{"formula": "K4AgBr5", "sg": "I4", "xc": "r²SCAN+rVV10 shifted to the HSE06 gap", "direct absorption onset at α = 1 μm⁻¹ [eV]": 4.85, "calculated offset of the absorption onset above the band gap [eV]": 0.66, "direct absorption onset at α = 10 μm⁻¹ [eV]": 5.41, "α_direct at λ = 589 nm [per μm]": 0.00, "ideal solar cell efficiency for a 0.5 μm thick absorber with direct absorption only [%]": 0.0}